First-principles data

Calculations on SrCo2B2 (I4/mmm) with r²SCAN yield an absorptive part of the interband relative permittivity at 3 eV of 9.4 and an absorptive part of the interband relative permittivity at 5 eV of 5.3.

With r²SCAN, we obtain for Sc3Ni3Zn (Cmcm, no. 63) an absorptive part of the interband relative permittivity at 0.5 eV of 66, an absorptive part of the interband relative permittivity at 0.75 eV of 50, an absorptive part of the interband relative permittivity at 1 eV of 42, an absorptive part of the interband relative permittivity at 1.25 eV of 33, an absorptive part of the interband relative permittivity at 1.5 eV of 23 and an absorptive part of the interband relative permittivity at 2 eV of 18.

Calculations on La5Ru3Zn2 (I213, no. 199) with r²SCAN yield an absorptive part of the interband relative permittivity at 3 eV of 18 and an absorptive part of the interband relative permittivity at 5 eV of 7.5.

With r²SCAN, we obtain for TiNiPdAu (I-4m2, no. 119) an absorptive part of the interband relative permittivity at 3 eV of 24 and an absorptive part of the interband relative permittivity at 5 eV of 7.5.

Calculations on Au8AlGe2 (Immm, no. 71) with r²SCAN yield an absorptive part of the interband relative permittivity at 3 eV of 9.9 and an absorptive part of the interband relative permittivity at 5 eV of 5.6.

Calculations on Ti2Zn5Ge (Pbam, no. 55) with r²SCAN yield an absorptive part of the interband relative permittivity at 3 eV of 12 and an absorptive part of the interband relative permittivity at 5 eV of 16.

With r²SCAN, we obtain for Ni3Si (P63/mmc) an absorptive part of the interband relative permittivity at 3 eV of 8.5 and an absorptive part of the interband relative permittivity at 5 eV of 8.0.

Calculations on Y6AuTe3Se2 (C2/m, no. 12) with r2SCAN+rVV10 yield an absorptive part of the interband relative permittivity at 3 eV of 4.6 and an absorptive part of the interband relative permittivity at 5 eV of 8.2.

With r²SCAN, we obtain for Y2InB2 (Cmmm, no. 65) an absorptive part of the interband relative permittivity at 0.5 eV of 39, an absorptive part of the interband relative permittivity at 0.75 eV of 29, an absorptive part of the interband relative permittivity at 1 eV of 24, an absorptive part of the interband relative permittivity at 1.25 eV of 19, an absorptive part of the interband relative permittivity at 1.5 eV of 18 and an absorptive part of the interband relative permittivity at 2 eV of 17.

With r²SCAN, we obtain for Mg8Pd2Sn (Imm2, no. 44) an absorptive part of the interband relative permittivity at 3 eV of 8.4 and an absorptive part of the interband relative permittivity at 5 eV of 3.3.

Calculations on CoNi (I41/amd) with r²SCAN yield an absorptive part of the interband relative permittivity at 0.5 eV of 48, an absorptive part of the interband relative permittivity at 0.75 eV of 32, an absorptive part of the interband relative permittivity at 1 eV of 36, an absorptive part of the interband relative permittivity at 1.25 eV of 30, an absorptive part of the interband relative permittivity at 1.5 eV of 27 and an absorptive part of the interband relative permittivity at 2 eV of 23.

Calculations on NpNi4Hg (F-43m, no. 216) with r²SCAN yield an absorptive part of the interband relative permittivity at 0.5 eV of 65, an absorptive part of the interband relative permittivity at 0.75 eV of 54, an absorptive part of the interband relative permittivity at 1 eV of 48, an absorptive part of the interband relative permittivity at 1.25 eV of 42, an absorptive part of the interband relative permittivity at 1.5 eV of 35 and an absorptive part of the interband relative permittivity at 2 eV of 25.

Calculations on Ca3Pd3Cu (Cmcm) with r²SCAN yield an absorptive part of the interband relative permittivity at 0.5 eV of 37, an absorptive part of the interband relative permittivity at 0.75 eV of 30, an absorptive part of the interband relative permittivity at 1 eV of 36, an absorptive part of the interband relative permittivity at 1.25 eV of 21, an absorptive part of the interband relative permittivity at 1.5 eV of 14 and an absorptive part of the interband relative permittivity at 2 eV of 12.